Computed values

4H-ZnS (under +5.4% shear between [0001] and [1-100]) was studied in vdW-DF2, where its m_e* equals 0.14 m₀. Experimentally, unstrained ZnS (phase not stated) has an electron mass of 0.28 m_e (300 K).
Within r²SCAN, ordered Mg0.5Zn0.5SnO3 (Imm2) is found to have a m_e* of 0.31 m₀.
BiZrNbO6 (P-31c) was studied in r²SCAN, where its m_e* equals 0.90 m₀.
CsGdCoO3 (Cmcm) was studied in r2SCAN+U, where its m_e* equals 1.20 m₀.
Cs2Ba2BiSb (P-4m2) was studied in r2SCAN+D3(BJ)-ATM, where its m_e* equals 0.24 m₀.
Within WC, Tl2CdTiS4 (I-42m) is found to have a m_e* of 0.33 m₀.
K3CoRh2Se6 (C2/m) was studied in r²SCAN, where its m_e* equals 0.43 m₀.
C8H13N3O5 (P2_1) was studied in r2SCAN+rVV10, where its m_e* equals 12.00 m₀.